| formula | symmetry | method | remark | result |
|---|---|---|---|---|
| TlSnGaF6 | P3, #143 | rev-vdW-DF2 | - | volume of the conventional unit cell 146.7 Å³; number of formula units Z 1 |
| SrHgSi | P63/mmc, #194 | PET-MAD-S 1.6 (machine-learned potential) | - | unit cell volume 156.4 Å³; number of formula units Z 2 |
| MnP-type PdSi | Pnma, #62 | LDA | - | unit-cell volume (8 atoms) 114.7 Å³; volume per atom 14.34 Å³ |
| YB2C2 | P4/mbm, #127 | r2SCAN | - | volume of the conventional unit cell (Z = 2) 102.1 Å³ |
| NbPd2 | Immm, #71 | PBEsol | - | volume of the unit cell 91.40 Å³; number of atoms in the cell 6; volume per atom 15.23 Å³ |
| ordered Ga0.5Al0.5Sb | R3m, #160 | HSEsol | - | unit cell volume (hexagonal axes, 12 atoms) 341.0 Å³ |
| Co8Au | I4/mmm, #139 | r2SCAN | - | volume of the conventional unit cell (18 atoms) 208.4 Å³ |
| LaYO3 | P3m1, #156 | PBE | - | cell volume (Z = 1) 76.16 Å³ |
| Ru2NbO6 | Cmmm, #65 | r2SCAN | - | unit cell volume 395.6 Å³; number of atoms in the cell 36 |
| TaO2 | I41/amd | PBEsol | - | cell volume (12 atoms) 139.5 Å³ |
| NaNbSe2 | P63/mmc, #194 | r2SCAN+rVV10 | - | volume of the conventional unit cell 160.9 Å³; number of formula units Z 2 |
| SrAl4 | I4/mmm, #139 | PBEsol | - | conventional cell volume 217.6 Å³; number of atoms in the cell 10 |
| forsterite (Mg2SiO4) | - | r2SCAN | - | unit cell volume (Z = 4) 289.2 Å³; volume per atom 10.33 Å³ |
| Sc2VAsO8 | I-4 | CHGNet 0.3.0 (machine-learned potential) | - | conventional cell volume 257.4 Å³; number of atoms in the cell 24 |
| HfZrCN | R3m | PET-OMAD-S (machine-learned potential) | - | cell volume (hexagonal axes) 144.4 Å³; number of atoms in the cell 12 |
| BaYFe2O5 | Pmma | HSE06 | - | volume of the unit cell 232.9 Å³; number of formula units Z 2 |
| ordered IrGa0.75Al0.25 | P4/mmm, #123 | PET-OMat-S (machine-learned potential) | - | volume of the unit cell 113.2 Å³; number of atoms in the cell 8; volume per atom 14.15 Å³ |
| NbMoRu6 | P-6m2, #187 | MACE-MPA-0 (machine-learned potential) | - | unit cell volume 117.6 Å³; number of formula units Z 1 |
| ordered PbZr0.5Ti0.5O3 | P4mm, #99 | MACE-MPA-0 (machine-learned potential) | doubtful: it relaxed to a cell whose proportions differ from the given one's by over 8% | conventional cell volume (10 atoms) 146.8 Å³; volume per atom 14.68 Å³ |
| SrNbSbS6 | P312, #149 | SevenNet-0 (machine-learned potential) | - | cell volume (9 atoms) 234.4 Å³; volume per atom 26.04 Å³ |
| Bi2InSe4I | C2/m, #12 | r2SCAN+rVV10 | - | unit-cell volume (Z = 2) 461.3 Å³ |
| K2MnBr4 | I4/mmm | r2SCAN+rVV10 | not the ground state | volume of the unit cell (14 atoms) 448.6 Å³; volume per atom 32.05 Å³ |
| Co3Ru | P-6m2, #187 | r2SCAN+rVV10 | doubtful | conventional cell volume 45.98 Å³; number of formula units Z 1; volume per atom 11.50 Å³ |
| LuInI6 | C2 | r2SCAN+D3(BJ) | - | volume of the unit cell (Z = 2) 652.3 Å³ |